AlNb2Ru4Ti in R-3m, #166 by PET-OMat-S (machine-learned potential) => unit cell volume (hexagonal axes, Z = 3) 363.7 Å³, volume per atom 15.15 Å³
AlDy2Sn11V12 in P-6m2, #187 by GGA-PBE => unit cell volume (Z = 1) 482.0 Å³, volume per atom 18.54 Å³
AsCs4I in C2/m, #12 by SevenNet-0 (machine-learned potential) => unit cell volume (12 atoms) 812.5 Å³
CsSi3O6(OH) in P212121 by r²SCAN => conventional cell volume 721.0 Å³, number of formula units Z 4